[r²SCAN] Fe0.76P0.24 glass (remark: a learned potential made the glass): harmonic vibrational heat capacity per unit mass at 100 K = 0.249 J/g·K, harmonic vibrational heat capacity per unit mass at 150 K = 0.346 J/g·K, harmonic vibrational heat capacity per unit mass at 200 K = 0.400 J/g·K, harmonic vibrational heat capacity per unit mass at 250 K = 0.431 J/g·K, harmonic vibrational heat capacity per unit mass at 300 K = 0.450 J/g·K, harmonic vibrational heat capacity per unit mass at 400 K = 0.471 J/g·K
[LDA] NbTiMoCo (#99): calculated band gap E_g = 0.00 eV
[r2SCAN+rVV10] ordered Ba0.75Sr0.25Te (#65), T = 300 K: frequency below which phonons contribute 50% of κ_L = 46 cm-1, frequency below which phonons contribute 90% of κ_L = 81 cm-1
[r²SCAN] Y2RhIrGa2 (#26): Ga 4s orbital occupancy per atom = 1.2, normalized first moment of the occupied Ga 4s projected density of states about E_F = -6.92 eV, Ga 4p orbital occupancy per atom = 2.2, normalized first moment of the occupied Ga 4p projected density of states about E_F = -2.78 eV
[r2SCAN+rVV10 with HSE06 band edges] single-layer GaS/1T-TaS2 (remark: this method failed a lab check: a barrier's change between two contacts, against spectra): Schottky barrier to the conduction band = 1.66 eV, Schottky barrier to the valence band = 1.62 eV
[r2SCAN shifted to the HSE06 gap] double perovskite Sr2MgMoO6 (#87): long-wavelength limit of the optical refractive index n_∞ = 2.16, ε_inf = 4.67, 589 nm refractive index = 2.25, birefringence in the long-wavelength limit = 0.003, birefringence at 589 nm = 0.002, Abbe number (ν_d) = 16
[r2SCAN with HSE06 band edges] triclinic CaSi2O5, vacancy on the oxygen sublattice, most favourable growth environment for this defect, position 2i, (x, y, z) = (0.07, 0.2, 0.39): charge-state +2 formation energy (E_F at the VB maximum) = -5.71 eV, charge-state +1 formation energy (E_F at the VB maximum) = -1.66 eV, charge-state 0 formation energy (E_F at the VB maximum) = 1.38 eV, charge-state -1 formation energy (E_F at the VB maximum) = 7.74 eV, charge-state -2 formation energy (E_F at the VB maximum) = 14.38 eV
[r²SCAN] ScInAlN3 (#156), +2.4% uniaxial deformation along [0001]: effective mass of electrons = 0.29 mₑ
[r²SCAN] Ba2SrAu (#52): abs(C_Q) for Sr = 40.7 MHz, highest nuclear quadrupole resonance frequency of strontium = 6.76 MHz
[r²SCAN] Y2Pd9In (P4/mmm): electric field gradient (EFG) V_zz at yttrium nuclei = 0.07 ×10²¹ V/m², η_Q(Y) = 0.00, electric field gradient (EFG) V_zz at indium nuclei = -1.50 ×10²¹ V/m², η_Q(In) = 0.00, abs(C_Q) for In = 28.0 MHz, highest nuclear quadrupole resonance frequency of indium = 4.67 MHz
[r2SCAN+rVV10] InSnSb (#186): density of states at the Fermi level with spin-orbit coupling = 0.37 per eV per atom
[r2SCAN+U shifted to the HSE06 gap] RbLuNiO3 (#63): long-wavelength limit of the optical refractive index n_∞ = 1.84, ε_inf = 3.39, 589 nm refractive index = 1.88, birefringence in the long-wavelength limit = 0.124, birefringence at 589 nm = 0.147, Abbe number (ν_d) = 26
[r2SCAN+U] YVO3 (#74): formation energy per atom = -3.23 eV per atom
[r²SCAN] Ag3Al4 (#160): ε_2 at 0.5 eV excluding the intraband (Drude) term = 160, ε_2 at 0.75 eV excluding the intraband (Drude) term = 127, ε_2 at 1 eV excluding the intraband (Drude) term = 100, ε_2 at 1.25 eV excluding the intraband (Drude) term = 57, ε_2 at 1.5 eV excluding the intraband (Drude) term = 39, ε_2 at 2 eV excluding the intraband (Drude) term = 24
[HSE12s] Cu3AsSe3S (#160), at 4 GPa: calculated band gap E_g = 0.00 eV
[r2SCAN+U shifted to the HSE06 gap] FrMnF4·2H2O (#15): long-wavelength limit of the optical refractive index n_∞ = 1.49, ε_inf = 2.23, 589 nm refractive index = 1.51, birefringence in the long-wavelength limit = 0.061, birefringence at 589 nm = 0.065, Abbe number (ν_d) = 62